{"formula": "Fe7Pt3PdNi3", "sg": "#99", "xc": "r2SCAN", "remark": "another spin order may be lower", "total magnetic moment [μB per formula unit]": 25.17}
{"formula": "BaHfF6", "sg": "#148", "xc": "r2SCAN", "total spin moment [μB per formula unit]": 0.00}
{"formula": "AgV2(PO4)(P2O7)", "sg": "#15", "xc": "r2SCAN+U", "magnetic moment [μB/formula unit]": 4.00}
{"formula": "KLa3Ga4", "sg": "#59", "xc": "r2SCAN+rVV10", "total moment μ_tot [μB per formula unit]": 0.00}
{"formula": "YFeNiGeSi", "sg": "Imm2", "xc": "r2SCAN", "total magnetic moment per formula unit [Bohr magnetons]": 0.00}
{"formula": "Mo2O5", "sg": "#59", "xc": "r2SCAN+U+rVV10", "magnetic moment per formula unit [μB]": 0.00}
{"formula": "AcHgIn", "sg": "#12", "xc": "r2SCAN", "magnetic moment per formula unit [μB]": 0.00}
{"formula": "Ra2Ti3Ta4O18", "sg": "#14", "xc": "r2SCAN", "total magnetic moment per formula unit [μB]": 0.00}
{"formula": "TiMn4In", "sg": "#216", "xc": "r2SCAN", "remark": "doubtful; another spin order may be lower", "total magnetic moment per formula unit [Bohr magnetons]": 12.88}
{"formula": "TlPd2Te3", "sg": "#164", "xc": "r2SCAN", "total spin moment [μB/formula unit]": 0.00}
{"formula": "Mo2GaB2", "sg": "Cmmm", "xc": "r2SCAN", "magnetic moment [μB/formula unit]": 0.00}
{"formula": "Li4Ru5Ge3", "sg": "#156", "xc": "r2SCAN", "remark": "the magnetic order is undecided", "net moment per formula unit [μB]": 0.00}
{"formula": "Ga3BN4", "sg": "#8", "xc": "HSE06", "total moment μ_tot [μB per formula unit]": 0.00}
{"formula": "LaSbSiO6", "sg": "#188", "xc": "r2SCAN", "total spin moment [μB/formula unit]": 0.00}
{"formula": "AgMg(SO4)2", "sg": "#2", "xc": "r2SCAN", "total spin moment [μB per formula unit]": 0.00}
{"formula": "HfOF2", "sg": "P4/mmm", "xc": "HSE06", "total spin moment per formula unit [μB]": 0.00}
{"formula": "K2Co(CO3)2", "sg": "I-42d", "xc": "r2SCAN+rVV10", "total spin moment [μB/formula unit]": 0.00}
{"formula": "Li8BaPd", "sg": "Fm-3m", "xc": "r2SCAN", "total spin moment [μB per formula unit]": 0.00}
{"formula": "Ca6PbO8", "sg": "#225", "xc": "r2SCAN", "total magnetic moment [μB/formula unit]": 0.00}
{"formula": "Mg2IrCu3", "sg": "#166", "xc": "r2SCAN", "total magnetic moment [μB per formula unit]": 0.00}
{"formula": "ReFeRhGe", "sg": "#216", "xc": "r2SCAN", "remark": "another spin order may be lower", "magnetic moment per formula unit [μB]": 3.94}
{"formula": "In8SbAs7", "sg": "#216", "xc": "r2SCAN+rVV10", "total magnetic moment per formula unit [Bohr magnetons]": 0.00}
{"formula": "SrPtRh2O6", "sg": "#65", "xc": "r2SCAN", "net magnetic moment [μB/formula unit]": 1.49}
{"formula": "MnTaTe4", "sg": "#164", "xc": "r2SCAN+rVV10", "total magnetic moment per formula unit [μB]": 3.31}
{"formula": "Co5Pd", "sg": "#38", "xc": "SCAN", "remark": "another spin order may be lower", "total spin moment per formula unit [μB]": 9.38}
{"formula": "Hf15N16", "sg": "R-3m", "xc": "r2SCAN+rVV10", "total magnetic moment [μB/formula unit]": 0.00}
{"formula": "Zn3WN4", "sg": "I-42m", "xc": "LDA", "total magnetic moment [μB/formula unit]": 0.00}
{"formula": "SrTa2O6", "sg": "#162", "xc": "r2SCAN", "total spin moment [μB per formula unit]": 0.00}
{"formula": "LiGaAl", "sg": "Cmcm", "xc": "r2SCAN", "magnetic moment [μB/formula unit]": 0.00}
{"formula": "LiYbCu2P2", "sg": "#164", "xc": "r2SCAN", "magnetic moment [μB/formula unit]": 0.00}
{"formula": "VMoB2", "sg": "Amm2", "xc": "r2SCAN", "magnetic moment [μB per formula unit]": 0.00}
{"formula": "Pd6AuSb", "sg": "#225", "xc": "r2SCAN", "total moment μ_tot [μB per formula unit]": 0.00}